Simulation summary

r2SCAN+rVV10 predicts that PbSi$_{2}$O$_{6}$ (P4$_{2}$/mnm) has a volume of 9.6 Å³ per atom.
r2SCAN + spin-orbit coupling gives holes in Mg$_{2}$C$_{3}$ (magnesium carbide) (C2/m) a Seebeck coefficient at 300 K (doping 1e+18 per cm³) of 581 μV/K, a Seebeck coefficient at 300 K (doping 1e+19 per cm³) of 383 μV/K, a Seebeck coefficient at 300 K (doping 1e+20 per cm³) of 190 μV/K and a Seebeck coefficient at 300 K (doping 1e+21 per cm³) of 87 μV/K.
r²SCAN predicts that CsLiAgCl$_{2}$I (P2$_{1}$) has a mean electronic relative permittivity of 2.910 and a long-wavelength refractive index (mean over directions) of 1.706.
DD-RSH-CAM with spin-orbit coupling predicts that tetragonal SrHfO$_{3}$ (I4/mcm) has a computed excess of the least direct gap over the band gap by DD-RSH-CAM of 0.06 eV.